Crystal; Theory; Remark; Refractive index at 1550 nm
amorphous Ge36As20Se44 (at.%); r²SCAN with HSE06's shift; a learned potential made the glass; 3.249
amorphous Ge47Te22Se31 (at.%); r²SCAN with HSE06's shift; a learned potential made the glass; 4.085
amorphous Ge21As26Te43Se10 (at.%); r²SCAN with HSE06's shift; a learned potential made the glass; 4.081
amorphous Ge5Sb19Te76 (at.%); r²SCAN with HSE06's shift; a learned potential made the glass; 5.043
amorphous Ge8As5Se71S16 (at.%); r²SCAN with HSE06's shift; a learned potential made the glass; 2.512
amorphous Ge18S82 (at.%); r²SCAN with HSE06's shift; a learned potential made the glass; 2.055
amorphous Ge48Te37S15 (at.%); r²SCAN with HSE06's shift; a learned potential made the glass; 4.451
amorphous Ge13S64Se23; r²SCAN with HSE06's shift; a learned potential made the glass; 2.182
amorphous As32Ge18Se31S19; r²SCAN with HSE06's shift; a learned potential made the glass; 2.727
amorphous Ge25As10Se65 (at.%); r²SCAN with HSE06's shift; a learned potential made the glass; 2.500
amorphous As20Sb34Se46 (at.%); r²SCAN with HSE06's shift; a learned potential made the glass; 3.595
amorphous Ge17Sb8Se75 (at.%); r²SCAN with HSE06's shift; a learned potential made the glass; 2.633
amorphous Si12S59Se29; r²SCAN with HSE06's shift; a learned potential made the glass; 2.117
amorphous Ge47Se21S32 (at.%); r²SCAN with HSE06's shift; a learned potential made the glass; 2.992
amorphous Si15As23Te62 (at.%); r²SCAN with HSE06's shift; a learned potential made the glass; 3.922